Simulation summary

compound	symmetry	case	method	remark	result	measured
SrCo2C2	I4/mmm	-	r2SCAN meta-GGA	-	nearest neighbours (Co–C) 1.92 Å; nearest neighbours (Sr–C) 2.97 Å	-
VCl3	P-1	at 600 K	r2SCAN+U+rVV10	-	median speed (heat carriers along the best direction) 2.2 km/s; median lifetime (heat carriers along the best direction) 3.3 ps	-
thallium gold bromide TlAuBr₂	C2/m, no. 12	-	r2SCAN+rVV10 shifted to the HSE06 gap	-	refractive index at 589 nm (at 36° from c) 2.31; refractive index at 589 nm (along b) 2.31; refractive index at 589 nm (at 53° from a) 2.53	-
Sr3CaHg2Ge2	P-4m2	-	DFT (PBEsol)	-	bulk modulus 40 GPa	-
intermetallic Hf₃Zr₂In	Cmmm, no. 65	-	r2SCAN meta-GGA	metallic, and in good metals electrons carry most of the heat	bulk over shear modulus 2.27; longitudinal sound speed 3.96 km/s; transverse sound speed 2.09 km/s; mean sound speed 2.33 km/s; Debye temperature 247 K; minimum lattice thermal conductivity 0.57 W/(m K)	-
CuPd(110) on Pt-ended PtCoO2(0001) (delafossite structure)	-	-	r2SCAN+rVV10	-	work of separation 4.84 J/m²; work of adhesion (at most twice the metal's surface energy) 3.90 J/m²; contact angle 0 degrees; spacing 2.14 Å	-
1T'-MoTe₂(001) on orthorhombic NiGe(001)	-	-	r2SCAN+rVV10	-	work of separation 0.73 J/m²; shortest distance across 2.62 Å; contact potential 0.09 eV	-
C₃Ca₃CoN₃	P6₃/m, no. 176	-	r2SCAN meta-GGA	-	elastic constant (C11) 117 GPa; elastic constant (C12) 85.8 GPa; elastic constant (C13) 32.2 GPa; elastic constant (C33) 152 GPa; elastic constant (C44) 24.9 GPa	-
intermetallic Y₆Ag₂Zn	Immm, no. 71	-	r2SCAN meta-GGA	-	resistivity times mean free path along worst axis 40.2 ×10⁻¹⁶ Ω m²	-
gallium selenide Ga₇Se₁₀	R32, no. 155	chlorine replacing selenium (Cl(Se)), crystallographic site 9d, x/a = 0.59, y/b = 0, z/c = 0	HSE06 hybrid DFT	further charges may be stable	transition level above valence band (+1/-1) 1.81 eV; transition level below conduction band (+1/-1) 0.75 eV	-
B2 ScAl	Pm-3m	-	r2SCAN meta-GGA	-	net moment 0.00 μB per atom	-
lanthanum hafnium niobium oxide LaHfNbO₆	P-31c, no. 163	-	r2SCAN meta-GGA	-	mean on site force constant (La) 136 N/m; mean on site force constant (Hf) 381 N/m; mean on site force constant (Nb) 456 N/m; mean on site force constant (O) 196 N/m	-
uranophane (CaU₂Si₂O₁₀(OH)₂·5H₂O)	P2₁, no. 4	-	HSE06 hybrid DFT	-	theoretical least direct gap 4.00 eV; theoretical band gap with spin-orbit coupling 3.74 eV; theoretical least direct gap with spin-orbit coupling 3.75 eV	-
intermetallic TaMo₂Cr	F-43m, no. 216	-	r2SCAN meta-GGA	-	unscreened plasma energy of free electrons 6.40 eV; lowest plasmon 11.16 eV; sunlight absorbed by an opaque piece 35 %; daylight through a 10 nm film 14 %; mean interband ε2 from 800 to 2500 nm 42	-
barium lanthanum vanadium oxide BaLaVO₄	Cmcm, no. 63	-	PBEsol+DMFT	-	largest lasting moment of a d shell in the paramagnet 1.884 μB; largest instantaneous moment of a d shell 2.130 μB	-
tetragonal strontium titanate	-	magnesium replacing titanium (Mg(Ti))	r2SCAN meta-GGA	sensitive to the host's soft mode; the perfect host can distort, which the reference lacks; the host may rearrange around Mg_Ti(0)	transition level above valence band (0/-2) -0.14 eV	-
Ca₂GeS₄(010)	Fddd, no. 70	12.1 Å slab	HISS+SOC	-	surface ionization energy 7.17 eV	-
Hf₂N₂Se	P6₃/mmc, no. 194	nitrogen vacancy defect (v(N))	r2SCAN with HSE06 band edges	further charges may be stable	transition level above valence band (+3/+2) 0.19 eV; transition level below conduction band (+3/+2) 1.28 eV; transition level above valence band (+2/+1) 0.40 eV; transition level below conduction band (+2/+1) 1.07 eV; transition level above valence band (+1/0) 1.46 eV; transition level below conduction band (+1/0) 0.01 eV	-
Sr(BH4)2	Pbcn	-	r2SCAN meta-GGA	-	highest phonon frequency 2456 cm-1; mean phonon frequency 1061 cm-1; Debye temperature of the mean phonon frequency 2036 K; widest phonon gap 1056 cm-1; zero point energy 197.4 meV/atom; isochoric specific heat at 298 K 0.993 J/(g K)	-
bismuth pyrotitanate	I-42d, no. 122	gap: HSE06, wavelength: 589, thickness: 500	r2SCAN with spin-orbit coupling, by independent particles and with the shift to HSE06's gap, where absorption reaches 1 per μm	-	photon energy at which absorption reaches 1 per μm with spin-orbit coupling 3.60 eV	-
strontium hexaboride	Pm-3m, no. 221	-	r2SCAN meta-GGA	-	interband onset 2.28 eV; sunlight absorbed by an opaque piece 72 %; daylight through a 10 nm film 66 %; mean interband ε2 from 800 to 2500 nm 0.01	-
Ba₃Cu₂O₁₀PtY₂	C2/m, no. 12	-	r2SCAN meta-GGA	-	elastic constant (C46) -1.6 GPa	-
intermetallic Mg₆AlSn	Amm2, no. 38	-	DFT (PBEsol)	-	resistivity at 300 K 11.4 μΩ cm	-
intermetallic Hf₃Cu	P4/mmm, no. 123	at the lattice parameters of Hf₃Pd	DFT-LDA	-	density of states within about 0.2 eV of the Fermi level 0.962 states/eV per atom; mean Fermi velocity 3.118 10⁵ m/s	-
RbTl3Cr2V2Cl10F2	P1	(210) surface	r2SCAN meta-GGA	-	surface energy 0.15 J/m²	-
C10H13NOS	P-1	-	r2SCAN+rVV10	-	elastic constant (C45) 1.8 GPa; elastic constant (C46) 0.2 GPa; elastic constant (C56) 0.1 GPa	-
tricobalt boride	Cmcm, no. 63	-	r2SCAN meta-GGA	-	theoretical band gap 0.00 eV	Co3B (Pnma): band gap 0 eV (a metal, no gap)
silver rhodium tin sulfide AgRhSnS₄	Imma, no. 74	-	r2SCAN meta-GGA	-	elastic constant (C44) 41.7 GPa; elastic constant (C55) 45.9 GPa; elastic constant (C66) 23.6 GPa	-
ScCoSi3	I4mm	-	r2SCAN meta-GGA	-	plasma frequency 3.98 eV; rms Fermi velocity 5.52 ×10⁵ m/s; resistivity times mean free path 18.8 ×10⁻¹⁶ Ω m²; lowest plasma frequency 3.43 eV; highest plasma frequency 4.23 eV; resistivity times mean free path along best axis 18.7 ×10⁻¹⁶ Ω m²	-
MnMoO₆Te	-	chlorine replacing oxygen (Cl(O)) (3-fold site) in a sheet, 1 of 24 replaced	DFT (PBEsol)	not the ground state	lattice constant a 5.113 Å; lattice constant b 5.360 Å; height between the outermost atoms 7.899 Å; change in area per atom 2.599 %	-
silver arsenide AgAs₃	I-42d, no. 122	-	r2SCAN+rVV10	-	net moment 0.00 μB per atom	-
Ag₂BeS₄Si	Pc, no. 7	-	r2SCAN meta-GGA	-	volume 19.2 Å³ per atom	-